Simulation summary

crystal, symmetry, functional, result
PtKRbF₆, "P312, no. 149", r2SCAN+SOC, unit cell volume 182.5 Å³; number of formula units Z 1
Zr₅P₃Te₄, "P-3m1, no. 164", r2SCAN+rVV10, volume of the unit cell (Z = 1) 288.7 Å³
Ga₃ZnLa, "I4mm, no. 107", r2SCAN, volume of the conventional unit cell (10 atoms) 198.3 Å³
AuCu₂Pt₃, "Fddd, no. 70", r2SCAN, unit cell volume 698.9 Å³; number of formula units Z 8